CrMoO6 [P4/mmm]
functional: DFT-PBEsol
conventional cell volume (8 atoms): 101.1 Å³

YbNi3Si2 [P6/mmm, #191]
functional: DFT-PBE
conventional cell volume: 83.82 Å³
number of formula units Z: 1
volume per atom: 13.97 Å³